Calculated properties

1. ordered ZnS₀.₂₅Se₀.₇₅ [P3m1, trigonal]: PET-OMat-S (machine-learned potential) lowest zone-center optical phonon frequency (negative if imaginary) 43.56 1/cm
2. Zn₂Hg₂SeTe₃ [P3m1, trigonal]: r2SCAN meta-GGA lowest zone-center optical phonon frequency (negative if imaginary) 19.24 1/cm
3. ordered GaP₀.₂₅Sb₀.₇₅ [Cm, monoclinic], -2.4% biaxial strain in the (001) plane: DFT (PBEsol) lowest zone-center optical phonon frequency (negative if imaginary) 30.08 1/cm
4. Hf₄PbGeAs₆ [I4̄2m, tetragonal]: DFT (PBEsol) lowest zone-center optical phonon frequency (negative if imaginary) 56.90 1/cm
5. PdNi2AgSn2 [Cmmm]: r2SCAN meta-GGA lowest zone-center optical phonon frequency (negative if imaginary) 34.02 1/cm
6. MgTaF₆ [Fm3̄m, cubic]: DFT (PBEsol) lowest zone-center optical phonon frequency (negative if imaginary) 37.29 1/cm
7. GaAl₂Sb₃ [Cmc2₁, orthorhombic]: DFT (PBEsol) lowest zone-center optical phonon frequency (negative if imaginary) 40.93 1/cm, lattice thermal conductivity (κxx + κyy + κzz)/3 at room temperature 23.69 W/m·K, direction-averaged lattice contribution to the thermal conductivity at room temperature with every element isotopically pure 24.06 W/m·K
8. UZn₂P₂O₁₀ [C2/m, monoclinic]: r2SCAN meta-GGA lowest zone-center optical phonon frequency (negative if imaginary) 58.01 1/cm
9. Co₃SiAl₂ [P4/mmm, tetragonal]: HSE12 (remark: doubtful) lowest zone-center optical phonon frequency (negative if imaginary) 141.0 1/cm
10. Pb3SnSe4 [R-3m], -2% biaxial strain in the (0001) plane: DFT-LDA lowest zone-center optical phonon frequency (negative if imaginary) 27.46 1/cm
11. PbZn₃Se₃Te [Pmm2, orthorhombic]: PET-OMAD-S (machine-learned potential) lowest zone-center optical phonon frequency (negative if imaginary) 12.28 1/cm
12. MgHf₃N₄ [Pm3̄m, cubic]: DFT-LDA lowest zone-center optical phonon frequency (negative if imaginary) 143.4 1/cm
13. CdGa₂Se₂ [R3̄m, rhombohedral]: PET-OMat-S (machine-learned potential) lowest zone-center optical phonon frequency (negative if imaginary) 10.76 1/cm
14. infinite-layer CaCuO₂, -1% uniaxial strain along [100]: SevenNet-0 (machine-learned potential) lowest zone-center optical phonon frequency (negative if imaginary) 107.7 1/cm
15. MnPbO₃ [R3̄, rhombohedral]: DFT (PBEsol) lowest zone-center optical phonon frequency (negative if imaginary) 84.03 1/cm
16. ordered MoS₀.₅Se₁.₅ [P3̄m1, trigonal]: r2SCAN+rVV10 lowest zone-center optical phonon frequency (negative if imaginary) -249.6 1/cm